intermetallic V2NiPd in P4/mmm was studied in DFT-r2SCAN, where its real part ε1 of the complex permittivity for 633 nm light equals 1.4 and its imaginary relative permittivity (2nk) at 633 nm equals 28.